Calculated properties

When BaAu2SnS4 (space group C2221) is calculated with HSE06 + spin-orbit coupling, the undoped conductivity over relaxation time (a, 900 K) is 0.00054 ×10¹⁸ per Ω m s, the undoped conductivity over relaxation time (b, 900 K) is 0.00050 ×10¹⁸ per Ω m s and the undoped conductivity over relaxation time (c, 900 K) is 0.00073 ×10¹⁸ per Ω m s.
When ScSbSe3 (space group R3m) is calculated with HSE06 + spin-orbit coupling, the undoped conductivity over relaxation time (600 K) is 0.00029 ×10¹⁸ per Ω m s and the undoped conductivity over relaxation time (900 K) is 0.012 ×10¹⁸ per Ω m s.
When NiHf2S4 (space group No. 8) is calculated with r²SCAN + spin-orbit coupling (remark: The undoped crystal's own electrons and holes change the coefficient by 10 μV/K or more up to 10¹⁸ per cm³ at 300 K, up to 10¹⁹ at 600 K and up to 10²⁰ at 900 K, and the second set's often at heavier doping and lower temperature too. Those values, of which some even have their sign reversed, hang on the gap, and on giving electrons and holes the same relaxation time. r2SCAN usually makes a gap too narrow. HSE06 gives these bands a gap of 0.88 eV), the undoped conductivity over relaxation time (third, 300 K) is 0.0075 ×10¹⁸ per Ω m s, the undoped conductivity over relaxation time (third, 600 K) is 0.30 ×10¹⁸ per Ω m s and the undoped conductivity over relaxation time (third, 900 K) is 1.3 ×10¹⁸ per Ω m s.
We ran r²SCAN + spin-orbit coupling on Si2Te3S (space group Cm) (remark: The undoped crystal's own electrons and holes change the coefficient by 10 μV/K or more up to 10¹⁹ per cm³ at 900 K, and the second set's often at heavier doping and lower temperature too. Those values hang on the gap, and on giving electrons and holes the same relaxation time. r2SCAN usually makes a gap too narrow. HSE06 gives these bands a gap of 1.38 eV) and found that its undoped conductivity over relaxation time (best conducting, 600 K) is 0.0013 ×10¹⁸ per Ω m s, its undoped conductivity over relaxation time (best conducting, 900 K) is 0.044 ×10¹⁸ per Ω m s, its undoped conductivity over relaxation time (second, 600 K) is 0.00077 ×10¹⁸ per Ω m s, its undoped conductivity over relaxation time (second, 900 K) is 0.026 ×10¹⁸ per Ω m s, its undoped conductivity over relaxation time (third, 600 K) is 0.00074 ×10¹⁸ per Ω m s and its undoped conductivity over relaxation time (third, 900 K) is 0.026 ×10¹⁸ per Ω m s.
When Ag2GeTe2S (space group Cmc21) is calculated with r²SCAN + spin-orbit coupling (remark: The undoped crystal's own electrons and holes change the coefficient by 10 μV/K or more up to 10¹⁸ per cm³ at 300 K, up to 10¹⁹ at 600 K and up to 10²⁰ at 900 K, and the second set's often at heavier doping and lower temperature too. Those values, of which some even have their sign reversed, hang on the gap, and on giving electrons and holes the same relaxation time. r2SCAN usually makes a gap too narrow. HSE06 gives these bands a gap of 0.62 eV), the undoped conductivity over relaxation time (a, 300 K) is 0.019 ×10¹⁸ per Ω m s, the undoped conductivity over relaxation time (a, 600 K) is 0.35 ×10¹⁸ per Ω m s, the undoped conductivity over relaxation time (a, 900 K) is 1.3 ×10¹⁸ per Ω m s, the undoped conductivity over relaxation time (b, 300 K) is 0.019 ×10¹⁸ per Ω m s, the undoped conductivity over relaxation time (b, 600 K) is 0.32 ×10¹⁸ per Ω m s and the undoped conductivity over relaxation time (b, 900 K) is 1.1 ×10¹⁸ per Ω m s.
We ran r²SCAN + spin-orbit coupling on kesterite Cu2BeSnSe4 (remark: The undoped crystal's own electrons and holes change the coefficient by 10 μV/K or more up to 10¹⁸ per cm³ at 600 K and up to 10¹⁹ at 900 K, and the second set's often at heavier doping and lower temperature too. Those values, of which some even have their sign reversed, hang on the gap, and on giving electrons and holes the same relaxation time. r2SCAN usually makes a gap too narrow. HSE06 gives these bands a gap of 1.12 eV) and found that its undoped conductivity over relaxation time (a, 300 K) is 0.00028 ×10¹⁸ per Ω m s, its undoped conductivity over relaxation time (a, 600 K) is 0.067 ×10¹⁸ per Ω m s, its undoped conductivity over relaxation time (a, 900 K) is 0.59 ×10¹⁸ per Ω m s, its undoped conductivity over relaxation time (c, 300 K) is 0.00024 ×10¹⁸ per Ω m s, its undoped conductivity over relaxation time (c, 600 K) is 0.058 ×10¹⁸ per Ω m s and its undoped conductivity over relaxation time (c, 900 K) is 0.48 ×10¹⁸ per Ω m s.
We ran HSE06 + spin-orbit coupling on Y2GeNbN5 (space group No. 36) and found that its undoped conductivity over relaxation time (600 K) is 0.00010 ×10¹⁸ per Ω m s and its undoped conductivity over relaxation time (900 K) is 0.0068 ×10¹⁸ per Ω m s.
When AlSiTe (space group No. 166) is calculated with r²SCAN + spin-orbit coupling (remark: The undoped crystal's own electrons and holes change the coefficient by 10 μV/K or more up to 10¹⁸ per cm³ at 900 K, and the second set's often at heavier doping and lower temperature too. Those values hang on the gap, and on giving electrons and holes the same relaxation time. r2SCAN usually makes a gap too narrow. HSE06 gives these bands a gap of 1.44 eV), the undoped conductivity over relaxation time (600 K) is 0.00016 ×10¹⁸ per Ω m s and the undoped conductivity over relaxation time (900 K) is 0.011 ×10¹⁸ per Ω m s.
We ran r²SCAN + spin-orbit coupling on InF2 (space group No. 15) and found that its undoped conductivity over relaxation time (900 K) is 0.0014 ×10¹⁸ per Ω m s.
When CrB-type tantalum monoboride is calculated with r²SCAN + spin-orbit coupling (remark: The undoped crystal's own electrons and holes change the coefficient by 10 μV/K or more up to 10²¹ per cm³ at 300 K, up to 10²¹ at 600 K and up to 10²¹ at 900 K, and the second set's often at heavier doping and lower temperature too. Those values, of which some even have their sign reversed, hang on the overlap, and on giving electrons and holes the same relaxation time. r2SCAN can close a real gap. HSE06 gives these bands no gap), the undoped conductivity over relaxation time (300 K) is 420 ×10¹⁸ per Ω m s, the undoped conductivity over relaxation time (600 K) is 420 ×10¹⁸ per Ω m s and the undoped conductivity over relaxation time (900 K) is 420 ×10¹⁸ per Ω m s.
We ran r²SCAN + spin-orbit coupling on Ru2ZrSi (space group Fm-3m) (remark: The undoped crystal's own electrons and holes change the coefficient by 10 μV/K or more up to 10¹⁹ per cm³ at 600 K and up to 10¹⁹ at 900 K, and the second set's often at heavier doping and lower temperature too. Those values hang on the gap, and on giving electrons and holes the same relaxation time. HSE06 gives these bands a gap of 0.89 eV) and found that its undoped conductivity over relaxation time (300 K) is 0.0043 ×10¹⁸ per Ω m s, its undoped conductivity over relaxation time (600 K) is 0.40 ×10¹⁸ per Ω m s and its undoped conductivity over relaxation time (900 K) is 2.3 ×10¹⁸ per Ω m s.
When CuIrSiS4 (space group No. 74) is calculated with r²SCAN + spin-orbit coupling (remark: The undoped crystal's own electrons and holes change the coefficient by 10 μV/K or more up to 10¹⁸ per cm³ at 900 K, and the second set's often at heavier doping and lower temperature too. Those values hang on the gap, and on giving electrons and holes the same relaxation time. r2SCAN usually makes a gap too narrow. HSE06 gives these bands a gap of 2.05 eV), the undoped conductivity over relaxation time (a, 900 K) is 0.0022 ×10¹⁸ per Ω m s, the undoped conductivity over relaxation time (b, 900 K) is 0.0026 ×10¹⁸ per Ω m s and the undoped conductivity over relaxation time (c, 900 K) is 0.0024 ×10¹⁸ per Ω m s.
We ran HSE06 + spin-orbit coupling on BeCdSn2As4 (space group I-4) and found that its undoped conductivity over relaxation time (600 K) is 0.0012 ×10¹⁸ per Ω m s and its undoped conductivity over relaxation time (900 K) is 0.031 ×10¹⁸ per Ω m s.
When Zn2Sn2SbP3 (space group No. 5) is calculated with r²SCAN + spin-orbit coupling (remark: The undoped crystal's own electrons and holes change the coefficient by 10 μV/K or more up to 10¹⁸ per cm³ at 900 K, and the second set's often at heavier doping and lower temperature too. Those values hang on the gap, and on giving electrons and holes the same relaxation time. r2SCAN usually makes a gap too narrow. HSE06 gives these bands a gap of 1.00 eV), the undoped conductivity over relaxation time (best conducting, 600 K) is 0.0063 ×10¹⁸ per Ω m s, the undoped conductivity over relaxation time (best conducting, 900 K) is 0.11 ×10¹⁸ per Ω m s, the undoped conductivity over relaxation time (second, 600 K) is 0.0046 ×10¹⁸ per Ω m s, the undoped conductivity over relaxation time (second, 900 K) is 0.083 ×10¹⁸ per Ω m s, the undoped conductivity over relaxation time (third, 600 K) is 0.0034 ×10¹⁸ per Ω m s and the undoped conductivity over relaxation time (third, 900 K) is 0.059 ×10¹⁸ per Ω m s.
We ran r²SCAN + spin-orbit coupling on Zn2Sn2As3N (space group C2) (remark: The undoped crystal's own electrons and holes change the coefficient by 10 μV/K or more up to 10¹⁹ per cm³ at 300 K, up to 10²⁰ at 600 K and up to 10²⁰ at 900 K, and the second set's often at heavier doping and lower temperature too. Those values, of which some even have their sign reversed, hang on the gap, and on giving electrons and holes the same relaxation time. r2SCAN usually makes a gap too narrow. HSE06 gives these bands a gap of 0.27 eV) and found that its undoped conductivity over relaxation time (third, 300 K) is 0.26 ×10¹⁸ per Ω m s, its undoped conductivity over relaxation time (third, 600 K) is 0.86 ×10¹⁸ per Ω m s and its undoped conductivity over relaxation time (third, 900 K) is 1.8 ×10¹⁸ per Ω m s.
When NaNbN2 (space group No. 166) is calculated with r²SCAN + spin-orbit coupling, the undoped conductivity over relaxation time (a, 600 K) is 5.5e-05 ×10¹⁸ per Ω m s, the undoped conductivity over relaxation time (a, 900 K) is 0.0074 ×10¹⁸ per Ω m s, the undoped conductivity over relaxation time (c, 600 K) is 1e-05 ×10¹⁸ per Ω m s and the undoped conductivity over relaxation time (c, 900 K) is 0.0018 ×10¹⁸ per Ω m s.